Computed values

We ran DFT-r2SCAN on IrSbSe in P2_1/c and found that its nearest-neighbour bond length d(Ir–Se) is 2.53 Å and its nearest-neighbour bond length d(Ir–Sb) is 2.59 Å.
We ran r²SCAN+rVV10 on AlInSe3 in Cmc2_1 and found that its band gap pressure coefficient is -21.9 meV/GPa, its calculated ∂E_g/∂(ln V) is 0.64 eV and its bulk modulus B is 29.4 GPa.
We ran DFT-r2SCAN on IrRhRuTi in Pmmm and found that its product of resistivity and electron mean free path along the least favourable axis is 6.47 ×10⁻¹⁶ Ω m².
We ran DFT-r2SCAN on BiMg14Zn in Amm2 and found that its bare plasma frequency ω_pl is 4.66 eV, its rms electron group velocity at E_F is 7.20 ×10⁵ m/s, its ρ_0 × λ is 17.2 ×10⁻¹⁶ Ω m², its lowest plasma frequency ω_p is 4.43 eV, its max. plasma freq. is 4.82 eV and its resistivity scaling figure of merit ρλ for the best axis is 16.3 ×10⁻¹⁶ Ω m².
We ran DFT-HSE06 on Cl substituting for O (Cl_O) in non-crystalline La40O60 (mean of the individual site values, E_F at the valence band top, Δμ = 0 relative to the Cl2 and O2 molecules) (remark: this method failed its lab check; a learned potential made the glass; the carrier often lies away from the defect) and found that its defect formation energy E_f in the 0 charge state is 2.62 eV and its defect formation energy E_f in the -1 charge state is 7.01 eV.
When Ba3CrHf2O9 in C2/m is calculated with r²SCAN+U, the vibrational free energy F_vib at T = 50 K is 55 meV/atom, the vibrational free energy F_vib at T = 100 K is 53 meV/atom, the vibrational free energy F_vib at T = 200 K is 42 meV/atom, the vibrational free energy F_vib at T = 298 K is 22 meV/atom, the vibrational free energy F_vib at T = 600 K is -78 meV/atom and the vibrational free energy F_vib at T = 1000 K is -267 meV/atom.
We ran r²SCAN + SOC on Ge3La4 in I-43d (remark: The undoped crystal's own electrons and holes change the coefficient by 10 μV/K or more up to 10¹⁹ per cm³ at 300 K, up to 10²⁰ at 600 K and up to 10²⁰ at 900 K, and the second set's often at heavier doping and lower temperature too. Those values, of which some even have their sign reversed, hang on the overlap, and on giving electrons and holes the same relaxation time. r2SCAN can close a real gap. HSE06 gives these bands no gap) and found that its n_i(300 K) is 1.2e+19 cm⁻³, its n_i(600 K) is 4e+19 cm⁻³ and its n_i(900 K) is 1.2e+20 cm⁻³.
When F8NaPb2V in P-1 is calculated with DFT-HSE06, the calculated E_g is 3.65 eV.
We ran DFT-r2SCAN on FePd6Zr in P4/mmm and found that its C_abs/V of a small sphere in water (400–700 nm) is 8.9 μm²/μm³ and its C_abs/V of a small sphere in water (700–1350 nm) is 3.3 μm²/μm³.
When a (1 1 0)-oriented surface of InRu2V in Fm-3m is calculated with DFT-r2SCAN, the work function Φ is 4.52 eV.
We ran r²SCAN + SOC on MnSc2Si2Ti in P-4m2 and found that its spin magnetization μ₀M is 0.15 T.
We ran HSE12s on a thin film exposing the (001) face of LuVO4 (lutetium vanadate) (slab thickness of about 8 Å, indexed in the ordered cell, O atoms nearest the surface replaced with S) and found that its calculated E_g^dir is 1.982 eV.
When Ca3La2N4 in Pnnm is calculated with DFT-r2SCAN, the atomic volume is 17.7 Å^3/atom.
We ran DFT-r2SCAN on AsTi2Zr in Cmcm and found that its CIELAB lightness L* is 75, its CIELAB red-green coordinate a* is 2, its color parameter b* is -1 and its C* is 2.
We ran DFT-PBEsol on NbRu3 in P63/mmc (on the lattice of VRu3) (remark: without LO-TO splitting) and found that its highest Γ-point phonon frequency is 268 cm^-1.
We ran DFT-r2SCAN on AgF4H2Rb in I222 and found that its hull distance is 36 meV/atom, its cohesive energy of the solid is 3.38 eV atom⁻¹ and its mass per unit volume is 4.02 g cm⁻³.